YRu₄Sb₁₂ (space group Im3̄, no. 204)
functional: DFT (r2SCAN)
Y 4d orbital occupancy per atom: 1.9
mean energy of the filled yttrium 4d states measured from the Fermi level: -2.54 eV
Ru 4d orbital occupancy per atom: 7.6
mean energy of the filled ruthenium 4d states measured from the Fermi level: -1.89 eV
Sb 5s orbital occupancy per atom: 1.6
mean energy of the filled antimony 5s states measured from the Fermi level: -9.05 eV

Mn₃GeN (space group I4/mcm, no. 140)
functional: DFT (r2SCAN)
bulk elastic modulus: 104 GPa